Computed values

monoclinic Ca2Cu3Zn2 (space group C2/m, #12) / r2SCAN / σ_abs/V for a small spherical nanoparticle in water at λ = 400–700 nm: 32 μm²/μm³ / σ_abs/V for a small spherical nanoparticle in water at λ = 700–1350 nm: 3.8 μm²/μm³
orthorhombic CaPdGe (space group Pnma, #62) / r2SCAN / σ_abs/V for a small spherical nanoparticle in water at λ = 400–700 nm: 26 μm²/μm³ / σ_abs/V for a small spherical nanoparticle in water at λ = 700–1350 nm: 6.2 μm²/μm³
orthorhombic La2MgNi2 (space group Immm, #71) / r2SCAN / σ_abs/V for a small spherical nanoparticle in water at λ = 400–700 nm: 16 μm²/μm³ / σ_abs/V for a small spherical nanoparticle in water at λ = 700–1350 nm: 5.0 μm²/μm³
cubic NdIrSi (space group P2_13, #198) / r2SCAN / σ_abs/V for a small spherical nanoparticle in water at λ = 400–700 nm: 15 μm²/μm³ / σ_abs/V for a small spherical nanoparticle in water at λ = 700–1350 nm: 4.1 μm²/μm³
monoclinic Ca2CuAs2 (space group C2/m, #12) / r2SCAN / σ_abs/V for a small spherical nanoparticle in water at λ = 400–700 nm: 9.6 μm²/μm³ / σ_abs/V for a small spherical nanoparticle in water at λ = 700–1350 nm: 1.7 μm²/μm³
hexagonal Nb2CoAl3 (space group P6_3/mmc, #194) / r2SCAN / σ_abs/V for a small spherical nanoparticle in water at λ = 400–700 nm: 12 μm²/μm³ / σ_abs/V for a small spherical nanoparticle in water at λ = 700–1350 nm: 4.8 μm²/μm³
Ba3InSn8 (space group P3m1) / r2SCAN / σ_abs/V for a small spherical nanoparticle in water at λ = 400–700 nm: 13 μm²/μm³ / σ_abs/V for a small spherical nanoparticle in water at λ = 700–1350 nm: 3.1 μm²/μm³
cubic ZrRhIrAl (space group F-43m, #216) / r2SCAN / σ_abs/V for a small spherical nanoparticle in water at λ = 400–700 nm: 11 μm²/μm³ / σ_abs/V for a small spherical nanoparticle in water at λ = 700–1350 nm: 6.6 μm²/μm³
V2Fe3Si (space group P63/mmc) / r2SCAN / σ_abs/V for a small spherical nanoparticle in water at λ = 400–700 nm: 10 μm²/μm³ / σ_abs/V for a small spherical nanoparticle in water at λ = 700–1350 nm: 4.0 μm²/μm³
Ti6CO2 (space group Pnnm) / r2SCAN / σ_abs/V for a small spherical nanoparticle in water at λ = 400–700 nm: 14 μm²/μm³ / σ_abs/V for a small spherical nanoparticle in water at λ = 700–1350 nm: 5.4 μm²/μm³
tetragonal LaScSi (space group P4/nmm, #129) / r2SCAN / σ_abs/V for a small spherical nanoparticle in water at λ = 400–700 nm: 14 μm²/μm³ / σ_abs/V for a small spherical nanoparticle in water at λ = 700–1350 nm: 5.3 μm²/μm³
orthorhombic Ti2NbN3 (space group Immm, #71) / r2SCAN / σ_abs/V for a small spherical nanoparticle in water at λ = 400–700 nm: 46 μm²/μm³ / σ_abs/V for a small spherical nanoparticle in water at λ = 700–1350 nm: 1.4 μm²/μm³
orthorhombic SrAg2AlSe4 (space group I222, #23) / r2SCAN+rVV10 / σ_abs/V for a small spherical nanoparticle in water at λ = 400–700 nm: 6.8 μm²/μm³ / σ_abs/V for a small spherical nanoparticle in water at λ = 700–1350 nm: 8.5 μm²/μm³
monoclinic RaSrAs6 (space group Cm, #8) / r2SCAN+rVV10 / σ_abs/V for a small spherical nanoparticle in water at λ = 400–700 nm: 7.3 μm²/μm³ / σ_abs/V for a small spherical nanoparticle in water at λ = 700–1350 nm: 2.1 μm²/μm³
tetragonal CaMg3Ga4 (space group P4/mmm, #123) / r2SCAN / σ_abs/V for a small spherical nanoparticle in water at λ = 400–700 nm: 15 μm²/μm³ / σ_abs/V for a small spherical nanoparticle in water at λ = 700–1350 nm: 1.2 μm²/μm³
orthorhombic TiNiBi (space group Pmma, #51) / r2SCAN+rVV10 / σ_abs/V for a small spherical nanoparticle in water at λ = 400–700 nm: 12 μm²/μm³ / σ_abs/V for a small spherical nanoparticle in water at λ = 700–1350 nm: 4.6 μm²/μm³